| formula | symmetry | method | result |
|---|---|---|---|
| TlSrVO$_4$ | No. 19 | r2SCAN | unit cell volume (Z = 4) 444.4 Å³; volume per atom 15.87 Å³ |
| CaAuRuSi$_2$ | No. 119 | HISS | unit cell volume 170.0 Å³; number of formula units Z 2 |
| manganese sulfate | No. 141 | r²SCAN+U | unit cell volume 266.4 Å³; number of formula units Z 4 |
| Cu$_2$InAlS$_4$ | No. 42 | HSE06 | unit cell volume 638.0 Å³; number of formula units Z 4 |
| ZrNbAu$_2$ | No. 38 | r2SCAN | unit cell volume 148.4 Å³; number of atoms in the cell 8; volume per atom 18.55 Å³ |
| Sr$_3$Sc$_2$O$_6$ | No. 139 | PBEsol | unit cell volume (22 atoms) 326.2 Å³; volume per atom 14.83 Å³ |
| fluorite-type mercuric fluoride | - | r2SCAN | unit cell volume (12 atoms) 170.9 Å³ |
| SrSm$_2$Se$_4$ | No. 122 | r²SCAN+rVV10 | unit cell volume 710.6 Å³; number of formula units Z 4 |